{"formula": "Ti7N8", "sg": "Fm-3m", "xc": "r²SCAN", "width of the transparency window above the lowest plasmon [eV]": 0.00, "width of the spectral range with hyperbolic behavior [eV]": 0.00, "metric chroma (C*)": 9, "CIE L*": 62, "CIELAB a*": -2, "b* value": -9}